Sc₄Ni₃Ga (space group R3̄m, No. 166) | r2SCAN | unit-cell volume (hexagonal axes): 392.6 Å³ | number of atoms in the cell: 24 | volume per atom: 16.36 Å³
CaGe3Se6 (space group R3) | r2SCAN | unit-cell volume (hexagonal axes, 30 atoms): 790.5 Å³
NbMoSe₂Te₂ (space group P3m1, No. 156) | optB88-vdW | unit-cell volume (6 atoms): 146.5 Å³
CrHf₃N₅ (space group Cmcm, No. 63) | r2SCAN | unit-cell volume (36 atoms): 402.1 Å³
Mn₂FePdNi₂ (space group P4mm, No. 99) | PBEsol | unit-cell volume (6 atoms): 73.74 Å³ | volume per atom: 12.29 Å³
Cu₂FeGeSe₄ (space group I4̄2m, No. 121) | PET-OMat-S (machine-learned potential) | unit-cell volume (16 atoms): 355.9 Å³
InGa₄PAs₄ (space group R3m, No. 160) | r2SCAN | unit-cell volume (hexagonal axes): 700.4 Å³ | number of formula units Z: 3
CdVO3 (space group P-1) | r²SCAN+U | unit-cell volume: 116.5 Å³ | number of atoms in the cell: 10
NaLaCo₄O₈ (space group F4̄3m, No. 216) | CHGNet 0.3.0 (machine-learned potential) | unit-cell volume (56 atoms): 686.6 Å³
MnAlSn (space group P4/nmm, No. 129) | SevenNet-l3i5 (machine-learned potential) | unit-cell volume: 102.6 Å³ | number of formula units Z: 2
VCrIr₃Mn₃ (space group P6̄m2, No. 187) | HSE06 | unit-cell volume (8 atoms): 97.66 Å³ | volume per atom: 12.21 Å³
Ca₂Pt (space group P6̄2m, No. 189) | r2SCAN | unit-cell volume: 231.5 Å³ | number of formula units Z: 3
MoInO₄ (space group Cmmm, No. 65) | r2SCAN | unit-cell volume (12 atoms): 144.4 Å³ | volume per atom: 12.03 Å³
FeCr₂SnO₆ (space group R3, No. 146) | PBEsol | unit-cell volume (hexagonal axes): 311.2 Å³ | number of atoms in the cell: 30
Nd₃Bi₂O₂ (space group I4/mmm, No. 139) | r²SCAN+rVV10 | unit-cell volume (Z = 2): 346.5 Å³
CsTlSnF₆ (space group P312, No. 149) | PBEsol | unit-cell volume (9 atoms): 208.2 Å³
HgCd₄Te₅ (space group R3m, No. 160) | HSE06 | unit-cell volume (hexagonal axes, 30 atoms): 1062 Å³
Mg₂La₂Sb₂As (space group I4/mmm, No. 139) | HSE06 | unit-cell volume (Z = 2): 402.7 Å³
PbNp₂Br₈ (space group C2/m, No. 12) | r²SCAN+rVV10 | unit-cell volume: 703.1 Å³ | number of formula units Z: 2 | volume per atom: 31.96 Å³
zinc blende cadmium(II) selenide (space group F4̄3m, No. 216) | LDA | unit-cell volume (Z = 4): 218.6 Å³ | volume per atom: 27.33 Å³
Cu2ZnSiSe4 (space group P-421m) | r2SCAN | unit-cell volume: 339.0 Å³ | number of formula units Z: 2
SnW3(PO4)6 (space group P1) | r²SCAN+U | unit-cell volume: 473.6 Å³ | number of atoms in the cell: 34
IrCu₄Al₅ (space group P4/mmm, No. 123) | PBEsol | unit-cell volume (Z = 1): 130.3 Å³
half-Heusler LiInSi | PBEsol | unit-cell volume (Z = 4): 238.0 Å³
AlBSb₂ (space group P3m1, No. 156) | PET-OMat-S+D3(BJ) (machine-learned potential) | unit-cell volume (Z = 3): 278.7 Å³ | volume per atom: 23.22 Å³
Zr6GaO (space group R-3) | SevenNet-0 (machine-learned potential) | unit-cell volume (hexagonal axes, 24 atoms): 479.3 Å³
Ga2SeS (space group P-6m2) | PET-OMAD-S+D3(BJ) (machine-learned potential) | unit-cell volume: 172.7 Å³ | number of formula units Z: 2 | volume per atom: 21.58 Å³
CrFe₅Si₂ (space group I4/mmm, No. 139) | PET-OMat-S (machine-learned potential) | unit-cell volume: 172.1 Å³ | number of atoms in the cell: 16
Y2Pt3Cu (space group R-3m) | r2SCAN | unit-cell volume (hexagonal axes, 18 atoms): 324.6 Å³
AlBN₂ (space group P3m1, No. 156) | SevenNet-0 (machine-learned potential) | unit-cell volume: 33.00 Å³ | number of atoms in the cell: 4
Rb₄NaH₅ (space group R3̄m, No. 166) | PBEsol | unit-cell volume (hexagonal axes, 30 atoms): 700.9 Å³
ZnMoN₂ (space group P3̄m1, No. 164) | SevenNet-0 (machine-learned potential) | unit-cell volume (16 atoms): 170.1 Å³